1. K2RhS2 [Immm]: r2SCAN shifted to the HSE06 gap refractive index at 589 nm (along a) 0.34, refractive index at 589 nm (along b) 2.42, refractive index at 589 nm (along c) 2.00
2. Sr2RhTaO6 [I4/m]: r2SCAN shifted to the HSE06 gap refractive index at 589 nm (across c) 2.28, refractive index at 589 nm (along c) 2.27